Calculated properties

1. K2SrPuO4 (P2/m, No. 10): r2SCAN+U net magnetic moment μ 0.0 μB per atom
2. Y7In3N2 (I4/mmm): PBEsol net magnetic moment μ 0.0 μB per atom
3. Sr2Ga2Te5 (R-3m, No. 166): r²SCAN net magnetic moment μ 0.0 μB per atom
4. KSnSb (P6_3mc, No. 186): r²SCAN net magnetic moment μ 0.0 μB per atom